1. Na₆NAs [P6̄m2, hexagonal]: PET-MAD-S 1.6 (machine-learned potential) cell volume V (8 atoms) 164.0 Å³, volume per atom 20.51 Å³
2. TiNbO4 [I-4m2]: LDA (remark: doubtful) unit cell volume (12 atoms) 141.1 Å³
3. LaPt₂Zn₃ [P6/mmm, hexagonal]: MS-PBEl unit-cell volume 107.7 Å³, number of atoms in the cell 6
4. K₃Cr₂P₃S₁₂ [P2₁/c, monoclinic]: PBE (remark: it relaxed far from the starting structure) unit-cell volume (80 atoms) 2320 Å³, volume per atom 29.00 Å³
5. Ti₃Si₅C₈ [P3m1, trigonal]: PBEsol conventional cell volume (16 atoms) 181.2 Å³
6. C4Cl3CoO4Si [R3]: rVV10 unit cell volume (hexagonal axes, 39 atoms) 730.1 Å³
7. Zr₂SeS [Imma, orthorhombic]: PBEsol unit cell volume 295.8 Å³, number of formula units Z 4
8. Zr₄Al₃C₆ [P6₃/mmc, hexagonal]: r2SCAN volume of the unit cell (Z = 2) 320.7 Å³
9. La3Ir2HgC2 [Pmmm]: r²SCAN+rVV10 unit-cell volume (8 atoms) 171.6 Å³
10. AuAg [R3̄m, rhombohedral]: PBEsol cell volume V (hexagonal axes, Z = 3) 100.7 Å³
11. Ba3Lu(AsO4)3 [R3c]: HSE06 cell volume (hexagonal axes, 114 atoms) 2131 Å³
12. V3Al4 [Immm]: PBEsol unit-cell volume 198.9 Å³, number of atoms in the cell 14
13. TlAlSiO4 [Pnma]: r2SCAN conventional cell volume (Z = 4) 421.7 Å³
14. TaNb9O [P4/mmm]: r2SCAN volume of the unit cell (11 atoms) 185.5 Å³
15. InGa₂AlSb₄ [Pmn2₁, orthorhombic]: r²SCAN+rVV10 unit cell volume (16 atoms) 481.3 Å³
16. La2In3Sn [Cm]: r²SCAN+SOC cell volume 342.1 Å³, number of formula units Z 2
17. perovskite zinc metagermanate [Pnma, orthorhombic]: PET-OMAD-S (machine-learned potential) cell volume (20 atoms) 186.6 Å³
18. SrMgCu₂Cd₂ [P3̄m1, trigonal]: r²SCAN+SOC cell volume V 132.1 Å³, number of atoms in the cell 6
19. HfTiCu₂Si₄ [P4mm, tetragonal]: r2SCAN unit-cell volume 114.5 Å³, number of formula units Z 1
20. Sn₂S₃Te [Imm2, orthorhombic]: PET-OMAD-S (machine-learned potential) cell volume 605.4 Å³, number of formula units Z 4
21. W₂BeB₂ [Immm, orthorhombic]: r2SCAN conventional cell volume (Z = 2) 98.20 Å³
22. ZrPSe [Immm]: HSE06 unit cell volume 228.2 Å³, number of formula units Z 4, volume per atom 19.02 Å³
23. Ba2SrMg2As4 [C2/m]: PET-OMat-S (machine-learned potential) unit cell volume (18 atoms) 524.1 Å³, volume per atom 29.12 Å³
24. Ba₃W₂O₉ [R3̄m, rhombohedral]: r2SCAN cell volume (hexagonal axes) 596.8 Å³, number of atoms in the cell 42, volume per atom 14.21 Å³